DFT results

We ran r2SCAN on UIrIn (space group P-62m) and found that its unit-cell volume is 192.2 Å³ and its number of atoms in the cell is 9.